Calculated properties

crystal & symmetry & case & theory & result \\
\hline
Ni3Zr & P63/mmc, No. 194 & - & r2SCAN & density 8.66 g/cm³; energy above competing phases 16 meV/atom; cohesive energy 5.34 eV/atom; states at Fermi level 0.31 per eV per atom \\
AgAsO2 & C2, No. 5 & +1.5% axial strain along [001] at fixed cross-section & PBEsol & theoretical band gap 2.28 eV \\